{"compound": "SrSbNO2", "space_group": "Ima2", "method": "hybrid DFT (HSE06)", "unit cell volume [Å³]": 259.8, "number of atoms in the cell": 20, "volume per atom [Å³]": 12.99}